Computed values

Task: estimate the DFT (r2SCAN) result for Ag2AuAlF6 (C2/m).
Answer: ε∞ 3.61, ionic contribution to the dielectric constant 3.56, n 1.90, Δn 0.361, R (below Eg) 0.096 and αel 15.0 Å³ per formula unit

Task: estimate the hybrid DFT (HSE06) result for the Pd_i defect in Pd3Rb2Se4 (Fddd, no. 70) (remark: further charges may be stable).
Answer: (0/+) defect level above the top of the valence band 0.54 eV and (0/+) defect level below the bottom of the conduction band 1.09 eV

Q: What does r2SCAN+rVV10 give for Nb2SiTe4 (P2/m, no. 10)?
A: The spectral reflectance R(λ) at 450 nm is 40 %, the spectral reflectance R(λ) at 550 nm is 42 %, the spectral reflectance R(λ) at 633 nm is 42 % and the spectral reflectance R(λ) at 650 nm is 41 %.

Q: What does r2SCAN+rVV10 give for hexagonal Mg(0001) on cubic Ge(111) (remark: this method failed a lab check: work of separation)?
A: The interfacial work of separation is 1.57 J/m².